Calculated properties

AlSb(100) (F-43m)/CuInTe2(001) (I-42d) heterojunction, lattice match 3 by r²SCAN+rVV10 with dielectric-dependent hybrid r²SCAN band edges (remark: not checked against measurements) => valence-band edge of AlSb above that of CuInTe2 -0.52 eV, conduction-band edge of AlSb above that of CuInTe2 0.38 eV
TeO3(01-12) (R-3c)/ZnO(10-10) (P63mc) heterojunction by r²SCAN+rVV10 with HSE06 band edges => valence-band edge of TeO3 above that of ZnO -1.89 eV, conduction-band edge of TeO3 above that of ZnO -1.27 eV
F-43m HfPdSn(110) on P-4m2 CdZnTe2(100) [zincblende (110)] by r²SCAN+rVV10 with HSE06 band edges => valence-band edge of HfPdSn above that of CdZnTe2 1.03 eV, conduction-band edge of HfPdSn above that of CdZnTe2 0.08 eV
AlN(11-20) (P63mc)/BiGaO3(001) (Pcca) heterojunction, lattice match 2 by r²SCAN+rVV10 with HSE06 band edges => valence-band edge of AlN above that of BiGaO3 -0.124 eV, conduction-band edge of AlN above that of BiGaO3 2.58 eV